First-principles data

Crystal	Symmetry	Theory	Remark	Result
Zr₅C₂N₃	I4/mmm, #139	PBEsol	-	volume of the conventional unit cell 243.6 Å³; number of atoms in the cell 20
ScNi₆C₂Te₂	Pm, #6	PET-OMat-S (machine-learned potential)	-	volume of the conventional unit cell 165.4 Å³; number of atoms in the cell 11
SnGe3Se2Te2	Cm	PET-OMat-S (machine-learned potential)	-	volume of the conventional unit cell 438.3 Å³; number of atoms in the cell 16
RuFe₃Ga₄	P4/mmm, #123	r2SCAN	doubtful: it relaxed to a cell whose proportions differ from the given one's by over 8%	volume of the conventional unit cell (Z = 1) 103.9 Å³; volume per atom 12.99 Å³
W₂MnRu	Fm3̄m, #225	r2SCAN	-	volume of the conventional unit cell 231.1 Å³; number of atoms in the cell 16; volume per atom 14.45 Å³
Ga₂TiS₅	P2₁/m, #11	r2SCAN+rVV10	-	volume of the conventional unit cell (Z = 2) 335.0 Å³; volume per atom 20.94 Å³
Bi₂SbTe	R3̄m, #166	r2SCAN+rVV10	-	volume of the conventional unit cell (hexagonal axes, Z = 3) 388.1 Å³
rock-salt GaN	Fm-3m	PBEsol	-	volume of the conventional unit cell 75.29 Å³; number of atoms in the cell 8; volume per atom 9.412 Å³
Fe₂Rh₅Ir	I4/mmm, #139	r2SCAN	-	volume of the conventional unit cell (16 atoms) 216.2 Å³
Fr2PbF6	P-3m1	r2SCAN	-	volume of the conventional unit cell (9 atoms) 189.2 Å³; volume per atom 21.02 Å³
Ga₈Te₂Se₃S₃	P3m1, #156	PBE+D3(BJ)	-	volume of the conventional unit cell 393.5 Å³; number of formula units Z 1
SrMgBiI	R3̄m, #166	HSE06+D3	-	volume of the conventional unit cell (hexagonal axes) 895.1 Å³; number of formula units Z 6